When KScO2 (No. 122) is calculated with HSE06, the conventional cell volume (16 atoms) is 286.7 Å³ and the volume per atom is 17.92 Å³.

When LaSc3N4 (No. 215) is calculated with PBEsol, the unit cell volume is 126.4 Å³ and the number of formula units Z is 1.

When C4N6 (No. 64) is calculated with rVV10, the cell volume is 538.2 Å³ and the number of formula units Z is 4.

When AgCu4CoSn2 (No. 160) is calculated with PBE, the unit-cell volume (hexagonal axes) is 365.0 Å³ and the number of formula units Z is 3.